Au₄YP₂F (Cmmm)
functional: r2SCAN+rVV10
unit cell volume (16 atoms): 365.3 Å³

Ge₄Te₃I₂ (P-3m1)
functional: r2SCAN+D4
volume of the conventional unit cell: 265.7 Å³
number of atoms in the cell: 9

CoAsS (Pmn2₁)
functional: r²SCAN
unit cell volume (Z = 2): 88.16 Å³
volume per atom: 14.69 Å³

VNbTi₂Si₄ (Pmm2)
functional: PBE
cell volume (Z = 1): 117.0 Å³

SnHfO₄ (Cm)
functional: PET-OMat-S (machine-learned potential)
unit cell volume: 352.0 Å³
number of formula units Z: 4
volume per atom: 14.66 Å³

hcp Zn (P63/mmc)
functional: N12
cell volume V (2 atoms): 28.55 Å³

ZnPtRhZr (I-4m2)
functional: r²SCAN
unit cell volume (8 atoms): 126.2 Å³

Ag4Mn3O8 (R-3m)
functional: r2SCAN+U
unit cell volume (hexagonal axes, Z = 3): 540.0 Å³

Sn₄AgPd (P4/mmm)
functional: r²SCAN
unit cell volume (Z = 1): 144.5 Å³

YNaSSe (R3m)
functional: PBE0
conventional cell volume (hexagonal axes, 12 atoms): 288.2 Å³

B2 AlRu
functional: PBE
conventional cell volume: 27.19 Å³
number of formula units Z: 1

VNbCa₃O₈ (Cm)
functional: PET-OMat-S (machine-learned potential)
unit cell volume: 379.4 Å³
number of atoms in the cell: 26

Mo₃Ti₃C₂N₄ (P3m1)
functional: r²SCAN
volume of the unit cell (Z = 1): 121.3 Å³

Fe2IrRh3Pt3 (Cm)
functional: PBEsol
remark: not the ground state
conventional cell volume: 246.5 Å³
number of atoms in the cell: 18

CaC₂ (P3₁21)
functional: r²SCAN
cell volume V (9 atoms): 144.5 Å³

Ga₂BaSe₄ (I4/m)
functional: MACE-MPA-0 (machine-learned potential)
cell volume V: 418.5 Å³
number of formula units Z: 2